Calculated properties

Formula  Space group  Method  avg. Bader vol. (La) [Å3]  avg. Bader vol. (Pd) [Å3]  avg. Bader vol. (Cu) [Å3]
Cu$_5$PdLa$_2$  Cmcm  DFT (r2SCAN)  21.6  25.3  15.8